Simulation summary

| Formula | Space group | Method | Remark | Total magnetic moment [μB per formula unit] |
|---|---|---|---|---|
| LiBaCl₃ | C222₁ | r2SCAN+rVV10 | - | 0.00 |
| Ni2SbVO6 | R3 | PBE+U | another spin order may be lower | 2.0 |